Simulation summary

Compound	Space group	Theory	Remark	Result	experiment
ScPO4	No. 181	r2SCAN	-	distance to the convex hull 156 meV per atom; E_coh per atom 6.14 eV/atom; density 2.17 g/cm3	ScPO4 (tetragonal, I41/amd): density 3.7 g/cm³
TiSn9O20	No. 12	r2SCAN	-	distance to the convex hull 11 meV per atom; E_coh per atom 5.03 eV/atom; density 6.67 g/cm3; DFT+SOC formation energy -1.996 eV/atom	-
C18H17F3N2	No. 2	r2SCAN+rVV10	-	distance to the convex hull 277 meV per atom; E_coh per atom 4.94 eV/atom; density 1.39 g/cm3	-
LiTlNd2Mo4O16	No. 15	r2SCAN	4f levels left out	distance to the convex hull 0.0 meV per atom; density 5.59 g/cm3; DFT+SOC formation energy -2.505 eV/atom	-
KPdPaTe3	No. 63	r2SCAN+rVV10	-	distance to the convex hull 0.0 meV per atom; E_coh per atom 4.34 eV/atom; density 6.87 g/cm3; DFT+SOC formation energy -1.052 eV/atom	-
HoTmO2(CN2)	No. 156	r2SCAN	4f levels left out	distance to the convex hull 1 meV per atom; density 7.19 g/cm3	-
Cs2NaRhBr6	No. 164	r2SCAN+rVV10	-	distance to the convex hull 5 meV per atom; E_coh per atom 3.18 eV/atom; density 4.51 g/cm3	-
Li3Nd2HoS6	No. 12	r2SCAN	4f levels left out	distance to the convex hull 22 meV per atom; density 4.28 g/cm3	-
Ba5Mg2Sb5F	No. 63	r2SCAN+rVV10	-	distance to the convex hull 0.0 meV per atom; E_coh per atom 3.79 eV/atom; density 5.10 g/cm3; DFT+SOC formation energy -1.517 eV/atom	-
CuCrF5	C2/c	r2SCAN+U	-	distance to the convex hull 58 meV per atom; density 4.13 g/cm3	-
LuOCl	No. 166	r2SCAN+rVV10	-	distance to the convex hull 0.0 meV per atom; E_coh per atom 6.37 eV/atom; density 6.93 g/cm3	-
Tl2Zn3Cl8	No. 12	r2SCAN+rVV10	-	distance to the convex hull 55 meV per atom; E_coh per atom 2.88 eV/atom; density 4.11 g/cm3; DFT+SOC formation energy -1.292 eV/atom	-
RaSnS3	No. 62	r2SCAN+rVV10	-	distance to the convex hull 5 meV per atom; E_coh per atom 4.19 eV/atom; density 5.71 g/cm3; DFT+SOC formation energy -1.310 eV/atom	-
TlCeAlSe4	No. 11	r2SCAN+rVV10	-	distance to the convex hull 87 meV per atom; E_coh per atom 4.27 eV/atom; density 5.94 g/cm3; DFT+SOC formation energy -1.214 eV/atom	-
PbInNpCl6	No. 163	r2SCAN+U	-	distance to the convex hull 62 meV per atom; density 4.10 g/cm3	-
C12H17MnN3	No. 2	r2SCAN+rVV10	-	distance to the convex hull 163 meV per atom; E_coh per atom 4.62 eV/atom; density 1.48 g/cm3	-